Calculated properties

DFT-PBEsol gives a slab cut parallel to the (100) plane of V2MnPd8 (slab thickness of about 13 Å, indexed in the ordered cell, Pd atoms nearest the surface replaced with Au) (remark: doubtful) a calculated E_gap of 0.00 eV.